DFT results

Task: estimate the r²SCAN and r²SCAN+rVV10 result for Nb$_{2}$O$_{5}$ (P2$_{1}$/m, No. 11).
Answer: ε(0) 20.6
When Nb2O5 (amorphous) is measured, the static permittivity is 40.

Task: estimate the PBEsol+DMFT result for V$_{3}$Al (Pm$\bar{3}$n, No. 223).
Answer: largest long-lived d-shell local moment in the paramagnetic state 0.444 μB, largest instantaneous d-shell moment m$_{inst}$ 1.931 μB and quasiparticle mass renormalisation 1.396

Q: What does PET-OMat-S (machine-learned potential) give for IrPtSn4 (P4/mmm)?
A: The cell volume per atom is 22.7 Å³/atom.

Q: What does r²SCAN give for La$_{4}$NiRh (P2$_{1}$/m, No. 11)?
A: The electric field gradient (EFG) V$_{zz}$ at nickel nuclei is 5.34 ×10²¹ V/m², the asymmetry parameter of the electric field gradient at Ni is 0.77, the absolute value of eQV_zz/h at the nickel nucleus is 20.9 MHz, the frequency of the uppermost Ni NQR line is 11.4 MHz, the electric field gradient (EFG) V$_{zz}$ at rhodium nuclei is -11.1 ×10²¹ V/m² and the asymmetry parameter of the electric field gradient at Rh is 0.51.

Task: estimate the r²SCAN result for ordered Sr$_{0.25}$Ca$_{0.75}$TiO$_{3}$ (Pm, No. 6).
Answer: elastic stiffness C46 0.7 GPa

Q: What does HSE06 + SOC give for holes in Ca$_{2}$Ge$_{3}$O$_{8}$ (C2/m, No. 12)?
A: The thermopower S with 1e+18 carriers/cm³ at 600 K is 821 μV K⁻¹, the thermopower S with 1e+19 carriers/cm³ at 600 K is 623 μV K⁻¹, the thermopower S with 1e+20 carriers/cm³ at 600 K is 424 μV K⁻¹ and the thermopower S with 1e+21 carriers/cm³ at 600 K is 224 μV K⁻¹.

Q: What does r²SCAN+U give for spessartine garnet Mn$_{3}$Al$_{2}$Si$_{3}$O$_{12}$ (remark: the magnetic order is undecided)?
A: The magnetization M is 0.00 μ_B/atom.

Task: estimate the r²SCAN result for Ba4SrTa3O12 (Im-3m).
Answer: reflectance (λ = 450 nm) 12 %, reflectance (λ = 550 nm) 9 %, reflectance (λ = 633 nm) 7 % and reflectance (λ = 650 nm) 7 %

Q: What does r²SCAN give for CaPdAl5 (P4/mmm)?
A: The calculated E$_{gap}$ is 0.00 eV.

Q: What does r²SCAN give for KYCu$_{2}$P$_{2}$ (P$\bar{3}$m1, No. 164)?
A: The volume-normalised absorption cross-section of a small spherical particle in water over 400–700 nm is 12 μm²/μm³ and the volume-normalised absorption cross-section of a small spherical particle in water over 700–1350 nm is 0.72 μm²/μm³.

Q: What does r²SCAN+SOC give for the (10-10) surface of AuCu5 (P-62m) (15.6 Å film)?
A: The vacuum work function is 4.42 eV.

Task: estimate the r²SCAN+rVV10 result for TiSe$_{2}$ (R$\bar{3}$m, No. 166).
Answer: ρ × λ (worst axis) 280 ×10⁻¹⁶ Ω m²

Q: What does PBEsol give for the YGaAl (11$\bar{2}$8) surface (P6$_{3}$/mmc, No. 194)?
A: The vacuum work function is 3.63 eV.

Q: What does r²SCAN give for Ba$_{9}$Ge$_{4}$O (I4/m, No. 87)?
A: The shear modulus is 15 GPa and the Young's modulus is 39 GPa.

Q: What does r²SCAN give for Sr$_{2}$MnCu$_{3}$As$_{4}$ (P$\bar{4}$m2, No. 115)?
A: The absolute value of eQV_zz/h at the manganese nucleus is 3.34 MHz and the frequency of the uppermost Mn NQR line is 1.00 MHz.

Task: estimate the OFR2 result for TiPd2 (I4/mmm) (at 5 GPa).
Answer: cell volume per atom 14.6 Å³/atom